At the GGA-PBEsol level, a 2D sheet of AgSbGa2S5 (in-plane ε_xx = ε_yy = -1%) (remark: doubtful) shows a work function of 3.97 eV.
At the r²SCAN level, a (010)-oriented In4Rh2Sc5 surface (Pbam, orthorhombic) (terminated by Sc over In) shows a work function of 3.40 eV.
According to r²SCAN, a (112)-oriented Al2Ga2La surface (I4/mmm, tetragonal) (terminated by Ga over LaAl2) has a work function of 3.91 eV.
At the r²SCAN level, a (100)-oriented C15b Ni4MgY surface (terminated by 2 Ni over Y) shows a work function of 4.20 eV.
According to r²SCAN, a (332)-oriented ZnTa4B surface (P4/nbm, tetragonal) has a work function of 4.41 eV.
According to r²SCAN, the (110) surface of ScTi2Sn (Cmcm) (ending in Sc over Sn) has a work function of 3.30 eV.
At the r²SCAN level, a (110)-oriented Mo2GeSi3 surface (P4mm, tetragonal) (6.8 Å thick film) shows a work function of 4.26 eV.
At the GGA-PBEsol level, a (100)-oriented PdSc3O surface (I4/mcm, tetragonal) (9.0 Å thick film) shows a work function of 2.84 eV.